First-principles data

Ti$_{4}$VMn (C2/m)
functional: r²SCAN + spin-orbit coupling
V orbital magnetic moment (spin quantization axis along b): -0.019 Bohr magnetons

YCoGa (Pnma)
functional: r²SCAN + spin-orbit coupling
orbital moment μ$_{L}$ of Co for spins parallel to the a axis: 0.068 Bohr magnetons
Y orbital magnetic moment (spin quantization axis along b): 0.000 Bohr magnetons
Co orbital magnetic moment (spin quantization axis along b): 0.070 Bohr magnetons

CuCoOS (P2$_{1}$/m)
functional: r²SCAN + spin-orbit coupling
Cu orbital magnetic moment (spin quantization axis along b): 0.025 Bohr magnetons
Co orbital magnetic moment (spin quantization axis along b): 0.085 Bohr magnetons
O orbital magnetic moment (spin quantization axis along b): 0.000 Bohr magnetons

V$_{3}$CoNi$_{2}$ (P4/mmm)
functional: r²SCAN + spin-orbit coupling
Ni orbital moment for magnetization along the c axis: 0.003 Bohr magnetons
orbital moment μ$_{L}$ of Ni for spins parallel to the a axis: 0.005 Bohr magnetons

VNi$_{3}$Ga$_{2}$ (P4/mmm)
functional: r²SCAN + spin-orbit coupling
V orbital moment for magnetization along the c axis: -0.004 Bohr magnetons
orbital moment μ$_{L}$ of V for spins parallel to the a axis: -0.003 Bohr magnetons

V$_{3}$Fe (Fm$\bar{3}$m)
functional: r²SCAN + spin-orbit coupling
orbital moment μ$_{L}$ of Fe for spins parallel to the a axis: 0.027 Bohr magnetons

MnRuIrGe (F-43m)
functional: r²SCAN + spin-orbit coupling
m$_{orb}$(Ru) for M ∥ [1 $\bar{1}$ 1]: -0.020 Bohr magnetons

AgMnCr$_{4}$S$_{8}$ (F$\bar{4}$3m)
functional: r²SCAN + spin-orbit coupling
orbital moment μ$_{L}$ of Ag for spins parallel to the a axis: 0.011 Bohr magnetons
orbital moment μ$_{L}$ of Cr for spins parallel to the a axis: -0.020 Bohr magnetons

Mg$_{2}$MnTi$_{3}$S$_{8}$ (R$\bar{3}$m)
functional: r²SCAN + spin-orbit coupling
Ti orbital moment for magnetization along the c axis: -0.010 Bohr magnetons
orbital moment μ$_{L}$ of Ti for spins parallel to the a axis: -0.013 Bohr magnetons

LaFe2Ga2C (P4/mmm)
functional: r²SCAN + spin-orbit coupling
Fe orbital moment for magnetization along the c axis: 0.029 Bohr magnetons
C orbital moment for magnetization along the c axis: -0.004 Bohr magnetons
orbital moment μ$_{L}$ of Fe for spins parallel to the a axis: 0.057 Bohr magnetons
orbital moment μ$_{L}$ of Ga for spins parallel to the a axis: 0.000 Bohr magnetons
orbital moment μ$_{L}$ of C for spins parallel to the a axis: 0.000 Bohr magnetons

MoCoNi2 (Cmcm)
functional: r²SCAN + spin-orbit coupling
Co orbital magnetic moment (spin quantization axis along b): 0.055 Bohr magnetons
orbital moment μ$_{L}$ of Mo for spins parallel to the a axis: -0.008 Bohr magnetons
orbital moment μ$_{L}$ of Ni for spins parallel to the a axis: 0.009 Bohr magnetons

CrSnF4 (I41md)
functional: r²SCAN + spin-orbit coupling
Cr orbital moment for magnetization along the c axis: -0.029 Bohr magnetons

Ti$_{6}$CoIn$_{2}$ (P$\bar{6}$2m)
functional: r²SCAN + spin-orbit coupling
m$_{orb}$(Co) for M ∥ [120]: 0.002 Bohr magnetons

Li$_{2}$CuO$_{2}$ (C2/m)
functional: r²SCAN + spin-orbit coupling
Cu orbital magnetic moment (spin quantization axis along b): 0.022 Bohr magnetons
m$_{orb}$(Cu) for M ∥ [0.42 0 1]: 0.021 Bohr magnetons

CuMnSeS (R3m)
functional: r²SCAN + spin-orbit coupling
Cu orbital magnetic moment (spin quantization axis along b): 0.006 Bohr magnetons

MnCoB$_{2}$ (Amm2)
functional: r²SCAN + spin-orbit coupling
orbital moment μ$_{L}$ of Co for spins parallel to the a axis: 0.024 Bohr magnetons
Co orbital moment for magnetization along the c axis: 0.032 Bohr magnetons